HfPt₂Ga (P6₃/mmc, #194), +0.75% biaxial strain parallel to (112̄0) by hybrid DFT (HSE06) → lowest q = 0 optical phonon frequency ν_opt (minus sign if imaginary) 61.58 cm^-1